First-principles data

r2SCAN predicts that MgBeTe$_2$ (I$\bar{4}$2d) has a volume of 27.7 Å³ per atom.
r2SCAN predicts that BaMnN$_3$ (Cmcm) has a logarithmic volume derivative of the magnetic moment of 1.86 and a bulk modulus −V(∂P/∂V) of 86.9 GPa.
r2SCAN gives the (101) surface of LaCr4Al8 (I4/mmm) (ending in half a plane of Al over LaCr2Al2) a work function of 3.72 eV.
HSE06 gives Pt₂AuTe₃ (P3̄m1, No. 164) a calculated VBM–CBM gap of 0.00 eV.
HSE12+SOC gives BaSrAgZn (R3m) a density of states within about 0.2 eV of the Fermi energy of 0.659 states/eV per atom.
r2SCAN predicts that RaHg4F12 (Im-3m) has a ħω_p (intraband, unscreened) of 2.67 eV, a lowest volume plasmon energy E$_p$ of 1.91 eV, a width of the transparent region above the plasmon frequency of 2.78 eV and an average interband ε₂ between 800 and 2500 nm of 1.3.
HSE06 predicts that a vacancy on the fluorine sublattice (V$_{F}$) in C$_6$H$_2$PO$_2$F$_5$ (P2$_1$) (site 2a at 0.21 0.46 0.24) has a (−1/0) acceptor level above the valence band of 3.14 eV and a (−1/0) acceptor level below the conduction band of 1.90 eV.
r2SCAN gives Ca$_2$Pd$_5$Zn$_2$Ga (P4/mbm) a 450 nm reflectance of 51 %, a 550 nm reflectance of 52 %, a 633 nm reflectance of 62 % and a 650 nm reflectance of 64 %.
HSE06 predicts that Cs$_2$KCr$_2$Cl$_7$ (I4/mmm) has a magnitude of the largest Cr magnetic moment within atomic spheres of 3.50 Bohr magnetons.
r2SCAN+rVV10 gives non-crystalline Ge–Sb–Se (29 at.% Ge, 20 at.% Sb and 51 at.% Se) (remark: a learned potential made the glass) a density of 4.904 g cm⁻³, an elastic modulus of 24.956 GPa, an average number of nearest neighbors per atom of 2.807, an average bond length d$_{avg}$ of 2.530 Å and an energy of formation from the elements of -0.127 eV atom⁻¹.
HSE06 gives InAt (Fm-3m) a bulk modulus B$_0$ of 14 GPa.
r2SCAN gives a random substitutional alloy of TiCu$_{0.75}$Ir$_{0.25}$Si (Pnma) an E$_f$ of -0.69 eV atom⁻¹.
r2SCAN+rVV10 shifted to the HSE06 gap predicts that C15H9F5N2O3 (P-1) has a 589 nm refractive index along an indicatrix axis inclined at 36° to a of 1.67, a refractive index at 29° from [001] at a wavelength of 589 nm of 1.75 and a refractive index n at 22° from [010] (λ = 589 nm) of 2.02.
r2SCAN+rVV10 gives TlMnGaSe$_3$ (P2$_1$/m) an abs(m$_{spin}$) on Mn (SOC) of 4.22 Bohr magnetons.
the study of a defect (r2SCAN, against HSE06's band edges) gives a zinc interstitial (Zn$_{i}$) in Lu$_3$AlO$_6$ (R$\bar{3}$) a mid-gap defect formation energy in the most favourable chemical-potential limit of 2.73 eV and a midgap interstitial formation energy E$_{form}$ relative to the elemental phase of 2.73 eV.
r2SCAN gives MgBe$_2$Se$_3$ (Cc) an electron Fröhlich coupling constant of 0.638, an electron-polaron binding energy E$_b$ of 36 meV, an electron-polaron mass m$_{pol}$ of 0.42 mₑ, a Fröhlich α (holes) of 0.949, a binding energy of the hole polaron of 53 meV and an average LO phonon energy of 55 meV.
r2SCAN gives MgTi$_4$N$_5$ (Immm) a bulk modulus B$_0$ of 269 GPa.
r2SCAN with HSE06 band edges gives a carbon-on-oxygen substitution (C$_{O}$) in BaBPO$_5$ (P3$_2$21) (site 6c at 0.14 0.32 0.96) a (+1/+2) double donor level above the valence band of 1.63 eV, a (+1/+2) double donor level below the conduction band of 5.90 eV, a (−2/−1) double acceptor level above the valence band of 4.93 eV and a (−2/−1) double acceptor level below the conduction band of 2.60 eV.
r2SCAN gives Rh$_6$Sn$_5$B$_2$ (P$\bar{6}$2m) a resistivity × MFP, worst axis of 25.0 ×10⁻¹⁶ Ω m².
r2SCAN gives SrGa2As2 (P2/m) a volume of 24.4 Å³ per atom.
r2SCAN+rVV10 with HSE06 band edges predicts that the CoSi$_2$(111)–monolayer MoTe$_2$ interface (remark: this method failed a lab check: a barrier's change between two contacts, against spectra) has an n-type SBH of 1.13 eV and a p-type SBH of 0.246 eV.
r2SCAN predicts that YbAu$_3$ (Pmmn) has a ħω_p (intraband, unscreened) of 3.74 eV, a plasmonic FOM (−Re ε/Im ε) at 633 nm of 0.92, a total solar absorptance of an opaque surface of 30 %, a daylight transmission at 10 nm thickness of 35 % and an average interband ε₂ between 800 and 2500 nm of 44.
r2SCAN with HSE06 band edges predicts that a fluorine-on-oxygen substitution (F$_{O}$) in PbUO$_4$ (Pbcm) (site 8e at 0.3 0.09 0.58, in the growth that favours it most) has an E$_{form}$ (E$_F$ at midgap) of 0.06 eV.
r2SCAN gives RhPt$_6$Sb (P4/mmm) an electronic DOS at the Fermi energy of 1.01 per eV per atom.
r2SCAN gives Cs4KHg3F12 (Im-3m) a modulus of rigidity of 15 GPa and a Young's modulus E of 40 GPa.
r2SCAN+D4 gives Rb$_2$TeS$_2$ (Cmc2$_1$) an electron effective mass m* of 0.56 mₑ.
r2SCAN+rVV10 gives non-crystalline HfSiLaON (18.9 at.% Hf, 11.7 at.% Si, 5.8 at.% La, 50.9 at.% O and 12.7 at.% N) (remark: a learned potential made the glass) a density of 6.85 g cm⁻³.
r2SCAN predicts that ZrTi$_3$N (Pm$\bar{3}$m) has a vibrational free energy F$_{vib}$ at T = 50 K of 47 meV per atom, a vibrational free energy F$_{vib}$ at T = 100 K of 45 meV per atom, a vibrational free energy F$_{vib}$ at T = 200 K of 33 meV per atom, a vibrational free energy F$_{vib}$ at T = 298 K of 11 meV per atom, a vibrational free energy F$_{vib}$ at T = 600 K of -95 meV per atom and a vibrational free energy F$_{vib}$ at T = 1000 K of -293 meV per atom.
r2SCAN with HSE06 band edges gives a titanium-on-zirconium substitution (Ti$_{Zr}$) in polar orthorhombic ZrO$_2$ (in the growth that favours it most) a formation energy in the -1 charge state with the Fermi level at the valence band maximum of 4.72 eV and a formation energy in the -2 charge state with the Fermi level at the valence band maximum of 9.56 eV.
r2SCAN predicts that HfAgAu$_4$ (C2/m) has a bulk modulus B$_0$ of 140 GPa.
r2SCAN predicts that Sr$_2$OTe (P4/nmm) has an E$_f$ of -2.51 eV atom⁻¹.
r2SCAN+U gives weberite-type Ag2NiCrF7 (Imma) a density of states effective mass for electrons of 3.6 mₑ, a N$_c$ at 300 K of 1.7e+20 cm⁻³, a spacing of the two lowest conduction bands in the spin channel of the CBM of 0.24 eV, an energy distance to the bottom of the conduction band of opposite spin of 0.24 eV, an effective mass of a hole (m*$_h$) of 7.9 mₑ and a hole density-of-states effective mass of 5.2 mₑ.